First-principles data

* HgRhPd3La (R3m): PBEsol+SOC electronic DOS in a window of about ±0.4 eV centered on the Fermi energy 0.804 states/eV per atom
* MgY2Rh (P4/mmm), neutral Rh vacancy, 32-atom cell, from the pure elements: optB88-vdW (remark: doubtful: it includes the strain energy of another functional's geometry) ΔE_f 1.8 eV